Calculated properties

LaCu4In (space group F-43m) | WC | cell volume 392.5 Å³ | number of atoms in the cell 24